r²SCAN+rVV10 gives orthorhombic Bi₂ZrS₅ (Cmcm) an electron effective mass along the a axis of 0.38 m₀, a conduction-band effective mass along b of 1.1 m₀ and an effective mass of electrons along the crystallographic c axis of 3.8 m₀.

LDA+U predicts that rhombohedral MgFeBi₂O₆ (R3) has an average DOS within approximately ±0.4 eV of the Fermi level of 0.294 states/eV per atom, a spin polarization near EF of 81.55 % and a largest atomic spin magnetic moment of 3.697 μ_B.

GW (G0W0@r²SCAN) gives monoclinic Mg₃VO₄ (P2/c) (-1.2% (100) biaxial strain) a calculated energy band gap of 3.38 eV.

r²SCAN+rVV10 predicts that GdPSe2S2 (P-1) has a conduction-band effective mass of 1.10 m₀.

r²SCAN+U predicts that orthorhombic BaMnO₂Cl (Cmcm) has a Cl 3p PDOS per atom integrated over occupied states of 5.8 and an occupied Cl 3p band center relative to the valence band maximum of -1.89 eV.

r²SCAN gives tetragonal Mn2B (I4/mcm) a Mn 3d partial density of states at the Fermi level per eV per Mn atom of 0.40 and a B 2p partial density of states at the Fermi level per eV per B atom of 0.063.

r²SCAN gives the orthorhombic BiCuO₃(001) surface (Pnma) (terminated by a half layer of Bi₂Cu₂, with O, 2 O, 2 O, O, Bi₂Cu₂ and O beneath) a filled surface-state position with respect to the VB maximum of 0.36 eV and a mean in-plane tensile surface stress of 0.0 N/m.

r²SCAN+SOC predicts that Ag8Cu (P-1) has an average DOS within approximately ±0.2 eV of the Fermi level of 0.245 states/eV per atom.